First-principles data

Task: estimate the r²SCAN result for Sr3RhZn3 [No. 12].
Answer: main component V_zz of the EFG tensor at Rh -2.92 ×10²¹ V/m² and quadrupole asymmetry parameter for rhodium 0.30

Task: estimate the r²SCAN result for La2AuAl7 [No. 99].
Answer: stiffness coefficient c11 130 GPa, stiffness coefficient c12 47.1 GPa, stiffness coefficient c13 61.9 GPa, stiffness coefficient c33 140 GPa, stiffness coefficient c44 56.8 GPa and stiffness coefficient c66 51.3 GPa

Q: What does r²SCAN give for the Pt2Si/Si(001) contact, with N segregation?
A: The interfacial energy is 0.45 J/m^2.

Task: estimate the HSE result for Tl2ErYS4 [P2/m] (remark: 4f levels left out).
Answer: computed energy gap 1.9 eV